amorphous Sb42Se35Te23
functional: r²SCAN+rVV10
remark: a learned potential made the glass
mass density (ρ): 5.52 g/cm^3

aluminum nitride in R3m
functional: PBEsol
frequency of the lowest Γ-point optical mode (negative values denote imaginary frequencies): 136.2 cm⁻¹
one-third of the trace of the high-frequency dielectric tensor: 4.634
static refractive index n(0) averaged over directions: 2.153
birefringence (n_e − n_o): 0.023
observed: AlN (P63mc): electronic permittivity = 4.6, refractive index = 2.15 (infrared)

Ag2SnGeS4 in Pmn21
functional: r2SCAN
mean vibrational wavenumber of the Ag sublattice: 65 cm⁻¹
mean vibrational wavenumber of the Sn sublattice: 88 cm⁻¹
mean vibrational wavenumber of the Ge sublattice: 203 cm⁻¹
mean vibrational wavenumber of the S sublattice: 231 cm⁻¹

Sr3P6O6N8 in P-3, C replacing O (CO)
functional: r²SCAN with HSE06 band edges
(4+/3+) thermodynamic transition level above the valence band edge: 0.15 eV
(4+/3+) thermodynamic transition level below the conduction band edge: 5.86 eV
(3+/2+) thermodynamic transition level above the valence band edge: 0.48 eV
(3+/2+) thermodynamic transition level below the conduction band edge: 5.53 eV
(2+/+) thermodynamic transition level above the valence band edge: 0.88 eV
(2+/+) thermodynamic transition level below the conduction band edge: 5.13 eV